Computed values

rhombohedral CdRuF6 (space group R-3) by DFT (PBEsol) (remark: doubtful: two programs disagree under PBEsol) → conventional cell volume (hexagonal axes) 340.7 Å³, number of formula units Z 3
trigonal BiPTe (space group P3m1) by vdW-DF-cx → conventional cell volume (Z = 3) 252.6 Å³
triclinic BiMoO4 (space group P-1) by r2SCAN+rVV10 → conventional cell volume 166.2 Å³, number of formula units Z 2
Na2CdSnSe2S2 (space group C2) by r2SCAN meta-GGA → conventional cell volume 455.3 Å³, number of atoms in the cell 16
cubic CdLa3O (space group Pm-3m) by SevenNet-l3i5 (machine-learned potential) → conventional cell volume 136.3 Å³, number of formula units Z 1, volume per atom 27.27 Å³
Mg6TeS5 (space group Pm) by r2SCAN meta-GGA → conventional cell volume (Z = 1) 291.6 Å³, volume per atom 24.30 Å³
Ti5C4O2 (space group R-3m) by r2SCAN meta-GGA → conventional cell volume (hexagonal axes, Z = 3) 354.4 Å³, volume per atom 10.74 Å³
monoclinic PdPt2S6 (space group P21/c) by HSE06 hybrid DFT → conventional cell volume 410.8 Å³, number of formula units Z 2